zirconium titanium nitride Zr3TiN in C2/m, no. 12 by DFT (r2SCAN) → N quadrupolar coupling constant CQ (absolute value) 0.249 MHz, N NQR frequency ν_NQR (highest line) 0.241 MHz
Ca2GaSnN in P21/m, (012) surface by r2SCAN+rVV10 → surface energy σ 0.66 J/m^2
I4/mmm Ba2ZrS4(001)/I23 Bi12GeO20(100) interface by r2SCAN+rVV10 → work of separation W_sep 0.76 J/m^2, minimum interfacial distance 2.55 angstrom, interface dipole potential step ΔV -0.73 eV
Cs2TeI2Br4 in I4/mmm, no. 139 by r2SCAN+rVV10 → occupied I 5p band center relative to the valence band maximum -1.35 eV, number of 4p electrons per bromine atom in filled states 5.5, occupied Br 4p band center relative to the valence band maximum -1.98 eV
Si7C in Pm, no. 6 by DFT (r2SCAN) → D_calc 2.499 g/cm^3, ⟨dNN⟩ 2.137 angstrom, unit-cell edge length a 6.038 angstrom, cell length b 3.623 angstrom, unit-cell parameter c 6.336 angstrom, β (conventional cell) 90.40 °
cesium silver promethium chloride Cs2AgPmCl6 in Fm-3m, no. 225 by r2SCAN+rVV10 shifted to the HSE06 gap (remark: 4f levels left out) → long-wavelength index of refraction 1.74, high-frequency dielectric constant 3.03, index of refraction at 589 nm 1.77, Abbe's number 39, E_onset (direct absorption, α = 1/μm) 5.38 eV, calculated offset of the absorption onset above the band gap 0.13 eV
GaInPSb in P3m1, no. 156, (11-20) surface plane, 8.4 Å film by PBEsol+D3(BJ) → CBM depth below vacuum 3.92 eV
scheelite-type dysprosium orthovanadate, at 600 K by DFT (r2SCAN) → cubic-to-harmonic force ratio in percent at classical thermal displacements 20, 100 × τ_4ph⁻¹/τ_total⁻¹ for heat-carrying modes 6, Wigner coherence term as a percentage of total κL 15
Sr3Mg4Pt4 intermetallic in Immm, no. 71 by DFT (r2SCAN) → average net Bader charge per Sr atom 1.34 e, average net Bader charge per Mg atom 1.46 e, average net Bader charge per Pt atom -2.46 e
thallium lanthanum copper chloride TlLaCu2Cl6 in R-3, no. 148 by hybrid DFT (HSE06) (remark: doubtful: the result may have an error that comes from the set-up or the analysis) → strong optical absorption onset E_onset at 10 μm⁻¹ 4.898 eV
cesium gallium selenide Cs3GaSe3 in P2_1/c, no. 14 by r2SCAN+rVV10 → vibrational free energy at 50 K 16 meV/atom, vibrational free energy at 100 K 6 meV/atom, vibrational free energy at 200 K -28 meV/atom, vibrational free energy at 298 K -73 meV/atom, vibrational free energy at 600 K -258 meV/atom, vibrational free energy at 1000 K -562 meV/atom
calcium astatide in P-3m1, no. 164, +1% biaxial strain in the (0001) plane by r2SCAN+rVV10 → hole effective mass (harmonic mean over directions) 0.522 m_0, strain energy 0.639 meV/atom, mean in-plane stress σ∥ (positive = tensile) 0.306 GPa